Calculated properties

1. orthorhombic Zr3Rh2PdIn2Al (space group Amm2, orthorhombic): r2SCAN plasma frequency 2.80 eV, rms Fermi velocity 3.40 ×10⁵ m/s, resistivity times mean free path 25.6 ×10⁻¹⁶ Ω m², lowest plasma frequency 1.50 eV, highest plasma frequency 4.34 eV, resistivity times mean free path along best axis 12.2 ×10⁻¹⁶ Ω m²
2. hexagonal In-Sn-Bi compound In6SnBi4 (space group P-6m2, hexagonal): r²SCAN+rVV10 plasma frequency 4.51 eV, rms Fermi velocity 7.43 ×10⁵ m/s, resistivity times mean free path 19.4 ×10⁻¹⁶ Ω m², lowest plasma frequency 3.71 eV, highest plasma frequency 5.79 eV, resistivity times mean free path along best axis 13.4 ×10⁻¹⁶ Ω m²
3. CaLa2YRh (space group P4/mmm): r2SCAN plasma frequency 2.95 eV, rms Fermi velocity 2.98 ×10⁵ m/s, resistivity times mean free path 18.8 ×10⁻¹⁶ Ω m², lowest plasma frequency 2.90 eV, highest plasma frequency 2.97 eV, resistivity times mean free path along best axis 18.5 ×10⁻¹⁶ Ω m²
4. orthorhombic Ta-Co-Ga compound TaCo6Ga5 (space group Cmmm, orthorhombic): r2SCAN plasma frequency 3.65 eV, rms Fermi velocity 4.58 ×10⁵ m/s, resistivity times mean free path 17.6 ×10⁻¹⁶ Ω m², lowest plasma frequency 1.80 eV, highest plasma frequency 4.65 eV, resistivity times mean free path along best axis 10.9 ×10⁻¹⁶ Ω m²
5. monoclinic Sc-Au-In compound ScAu4In (space group C2/m, monoclinic): r2SCAN plasma frequency 4.95 eV, rms Fermi velocity 7.42 ×10⁵ m/s, resistivity times mean free path 15.5 ×10⁻¹⁶ Ω m², lowest plasma frequency 4.72 eV, highest plasma frequency 5.31 eV, resistivity times mean free path along best axis 13.3 ×10⁻¹⁶ Ω m²
6. tetragonal Hf-Ni compound Hf2Ni (space group I4/mcm, tetragonal): r2SCAN plasma frequency 2.02 eV, rms Fermi velocity 2.22 ×10⁵ m/s, resistivity times mean free path 29.4 ×10⁻¹⁶ Ω m², lowest plasma frequency 1.87 eV, highest plasma frequency 2.29 eV, resistivity times mean free path along best axis 24.0 ×10⁻¹⁶ Ω m²
7. hexagonal La2Co2Te (lanthanum cobalt telluride) (space group P6_3/mmc, hexagonal): r2SCAN plasma frequency 2.05 eV, rms Fermi velocity 3.22 ×10⁵ m/s, resistivity times mean free path 41.2 ×10⁻¹⁶ Ω m², lowest plasma frequency 1.28 eV, highest plasma frequency 2.35 eV, resistivity times mean free path along best axis 32.6 ×10⁻¹⁶ Ω m²
8. Ca2Pd6P (space group R-3m): r2SCAN plasma frequency 3.45 eV, rms Fermi velocity 5.45 ×10⁵ m/s, resistivity times mean free path 23.9 ×10⁻¹⁶ Ω m², lowest plasma frequency 3.44 eV, highest plasma frequency 3.45 eV, resistivity times mean free path along best axis 23.7 ×10⁻¹⁶ Ω m²
9. orthorhombic Sc-Cu-Zn compound Sc3CuZn3 (space group Imm2, orthorhombic): r2SCAN plasma frequency 3.54 eV, rms Fermi velocity 3.60 ×10⁵ m/s, resistivity times mean free path 15.5 ×10⁻¹⁶ Ω m², lowest plasma frequency 2.35 eV, highest plasma frequency 4.63 eV, resistivity times mean free path along best axis 9.93 ×10⁻¹⁶ Ω m²
10. PtSe4 (space group P21/c): r²SCAN+rVV10 plasma frequency 1.61 eV, rms Fermi velocity 3.35 ×10⁵ m/s, resistivity times mean free path 66.3 ×10⁻¹⁶ Ω m², lowest plasma frequency 1.39 eV, highest plasma frequency 1.71 eV, resistivity times mean free path along best axis 59.5 ×10⁻¹⁶ Ω m²
11. cubic NbGe (niobium germanide) (space group P2_13, cubic): r2SCAN plasma frequency 3.96 eV, rms Fermi velocity 5.32 ×10⁵ m/s, resistivity times mean free path 17.1 ×10⁻¹⁶ Ω m²
12. Sc3AsTe2 (space group C2/m): r2SCAN plasma frequency 3.08 eV, rms Fermi velocity 3.88 ×10⁵ m/s, resistivity times mean free path 21.0 ×10⁻¹⁶ Ω m², lowest plasma frequency 2.46 eV, highest plasma frequency 3.42 eV, resistivity times mean free path along best axis 17.1 ×10⁻¹⁶ Ω m²
13. orthorhombic Ba2AuInTe5 (barium gold indium telluride) (space group Cmc2_1, orthorhombic): r²SCAN+rVV10 plasma frequency 0.86 eV, rms Fermi velocity 2.40 ×10⁵ m/s, resistivity times mean free path 177 ×10⁻¹⁶ Ω m², lowest plasma frequency 0.17 eV, highest plasma frequency 1.40 eV, resistivity times mean free path along best axis 71.2 ×10⁻¹⁶ Ω m²
14. rhombohedral Li-Hg-Ga compound Li8HgGa2 (space group R-3m, rhombohedral): r2SCAN plasma frequency 5.72 eV, rms Fermi velocity 7.65 ×10⁵ m/s, resistivity times mean free path 12.1 ×10⁻¹⁶ Ω m², lowest plasma frequency 5.70 eV, highest plasma frequency 5.74 eV, resistivity times mean free path along best axis 11.9 ×10⁻¹⁶ Ω m²
15. Tl2Cr3Se6 (space group C2/m): r2SCAN plasma frequency 1.84 eV, rms Fermi velocity 3.21 ×10⁵ m/s, resistivity times mean free path 55.7 ×10⁻¹⁶ Ω m², lowest plasma frequency 1.69 eV, highest plasma frequency 1.96 eV, resistivity times mean free path along best axis 49.1 ×10⁻¹⁶ Ω m²
16. Hf2TiRu3 (space group P4/mmm): r2SCAN plasma frequency 4.25 eV, rms Fermi velocity 7.53 ×10⁵ m/s, resistivity times mean free path 20.8 ×10⁻¹⁶ Ω m², lowest plasma frequency 4.21 eV, highest plasma frequency 4.34 eV, resistivity times mean free path along best axis 19.6 ×10⁻¹⁶ Ω m²
17. K3Li2F7 (space group P2/m): r2SCAN plasma frequency 1.32 eV, rms Fermi velocity 1.52 ×10⁵ m/s, resistivity times mean free path 48.9 ×10⁻¹⁶ Ω m², lowest plasma frequency 0.02 eV, highest plasma frequency 1.64 eV, resistivity times mean free path along best axis 32.1 ×10⁻¹⁶ Ω m²
18. orthorhombic SmAgAs2 (samarium silver arsenide) (space group Pnma, orthorhombic): r2SCAN plasma frequency 2.39 eV, rms Fermi velocity 6.37 ×10⁵ m/s, resistivity times mean free path 58.7 ×10⁻¹⁶ Ω m², lowest plasma frequency 0.72 eV, highest plasma frequency 3.38 eV, resistivity times mean free path along best axis 31.6 ×10⁻¹⁶ Ω m²
19. monoclinic Ba2Rh2Sb (barium rhodium antimonide) (space group C2/c, monoclinic): r²SCAN+rVV10 plasma frequency 1.51 eV, rms Fermi velocity 3.59 ×10⁵ m/s, resistivity times mean free path 84.2 ×10⁻¹⁶ Ω m², lowest plasma frequency 1.21 eV, highest plasma frequency 1.90 eV, resistivity times mean free path along best axis 57.8 ×10⁻¹⁶ Ω m²
20. tetragonal Ta4AlB (tantalum aluminum boride) (space group P4/mcc, tetragonal): r2SCAN plasma frequency 3.74 eV, rms Fermi velocity 4.34 ×10⁵ m/s, resistivity times mean free path 15.9 ×10⁻¹⁶ Ω m², lowest plasma frequency 2.97 eV, highest plasma frequency 4.94 eV, resistivity times mean free path along best axis 9.78 ×10⁻¹⁶ Ω m²
21. monoclinic Mg-Zn-Ga compound Mg3Zn2Ga4 (space group C2/m, monoclinic): r2SCAN plasma frequency 6.18 eV, rms Fermi velocity 10.1 ×10⁵ m/s, resistivity times mean free path 13.8 ×10⁻¹⁶ Ω m², lowest plasma frequency 5.59 eV, highest plasma frequency 7.06 eV, resistivity times mean free path along best axis 11.3 ×10⁻¹⁶ Ω m²
22. Ba4LaS5 (space group I4/m): r²SCAN+rVV10 plasma frequency 2.47 eV, rms Fermi velocity 5.24 ×10⁵ m/s, resistivity times mean free path 43.1 ×10⁻¹⁶ Ω m², lowest plasma frequency 2.35 eV, highest plasma frequency 2.69 eV, resistivity times mean free path along best axis 36.8 ×10⁻¹⁶ Ω m²
23. orthorhombic Sc4NS3 (space group Cmmm, orthorhombic): r2SCAN plasma frequency 3.33 eV, rms Fermi velocity 4.27 ×10⁵ m/s, resistivity times mean free path 20.0 ×10⁻¹⁶ Ω m², lowest plasma frequency 2.94 eV, highest plasma frequency 3.66 eV, resistivity times mean free path along best axis 17.1 ×10⁻¹⁶ Ω m²
24. orthorhombic Y-In-Al compound Y2In3Al3 (space group Pmmm, orthorhombic): r2SCAN plasma frequency 5.57 eV, rms Fermi velocity 8.29 ×10⁵ m/s, resistivity times mean free path 14.5 ×10⁻¹⁶ Ω m², lowest plasma frequency 5.40 eV, highest plasma frequency 5.67 eV, resistivity times mean free path along best axis 13.8 ×10⁻¹⁶ Ω m²